Calculated properties

1. tetragonal FePd<sub>5</sub>Zn<sub>4</sub> (P4/mmm): r2SCAN with spin–orbit coupling MAE per unit volume -0.46 MJ/m³, MAE -0.40 meV per magnetic atom, spin contribution to the magnetization 0.31 T
2. tetragonal WCr<sub>2</sub>Ga (P4/mmm): r2SCAN with spin–orbit coupling MAE per unit volume -6.22 MJ/m³, MAE -1.1 meV per magnetic atom, spin contribution to the magnetization 0.61 T
3. tetragonal MnPd<sub>3</sub>Al<sub>2</sub> (P4/mmm): r2SCAN with spin–orbit coupling MAE per unit volume -0.20 MJ/m³, MAE -0.11 meV per magnetic atom
4. Cs3TlMn2Cl8 (P-3m1): r2SCAN with spin–orbit coupling MAE per unit volume -0.057 MJ/m³, MAE -0.085 meV per magnetic atom
5. orthorhombic YCrSi<sub>2</sub> (Cmcm): r2SCAN with spin–orbit coupling MAE per unit volume 0.095 MJ/m³, MAE 0.042 meV per magnetic atom
6. tetragonal Fe<sub>2</sub>MoSi (P4/mmm): r2SCAN with spin–orbit coupling MAE per unit volume 1.33 MJ/m³, MAE 0.21 meV per magnetic atom
7. Ca2Mn2O2SeS (Cm): r2SCAN with spin–orbit coupling MAE per unit volume 0.088 MJ/m³, MAE 0.042 meV per magnetic atom
8. tetragonal MgMn<sub>2</sub>Au<sub>4</sub>Al (P4/mmm): r2SCAN with spin–orbit coupling MAE per unit volume -2.75 MJ/m³
9. tetragonal Ag<sub>2</sub>MnSnS<sub>4</sub> (I-42m): r2SCAN with spin–orbit coupling MAE per unit volume 0.037 MJ/m³, MAE 0.044 meV per magnetic atom
10. tetragonal SrFeRhP<sub>2</sub> (I-4m2): r2SCAN with spin–orbit coupling MAE per unit volume 0.36 MJ/m³, MAE 0.20 meV per magnetic atom
11. rhombohedral ScZrMnNi<sub>3</sub> (R3m): r2SCAN with spin–orbit coupling MAE per unit volume -0.56 MJ/m³, MAE -0.30 meV per magnetic atom, spin contribution to the magnetization 0.42 T
12. tetragonal RhPd<sub>4</sub>Pt<sub>5</sub> (P4/mmm): r2SCAN with spin–orbit coupling MAE per unit volume 2.15 MJ/m³, MAE 2.0 meV per magnetic atom, magnetic anisotropy field H<sub>K</sub> 19 T, magnetic hardness parameter 5.69, theoretical (BH)_max 17 kJ/m³, spin contribution to the magnetization 0.29 T
13. rhombohedral Mg<sub>2</sub>Al<sub>3</sub>CrS<sub>8</sub> (R-3m): r2SCAN with spin–orbit coupling MAE per unit volume -0.014 MJ/m³, MAE -0.022 meV per magnetic atom
14. tetragonal YCr<sub>4</sub>Al<sub>8</sub> (I4/mmm): r2SCAN with spin–orbit coupling MAE per unit volume -0.40 MJ/m³, MAE -0.13 meV per magnetic atom
15. orthorhombic WCr<sub>2</sub>Al (Imm2): r2SCAN with spin–orbit coupling MAE per unit volume 6.03 MJ/m³, MAE 1.0 meV per magnetic atom
16. SrF3 (P21/m): r2SCAN with spin–orbit coupling MAE per unit volume 0.031 MJ/m³, MAE 0.0054 meV per magnetic atom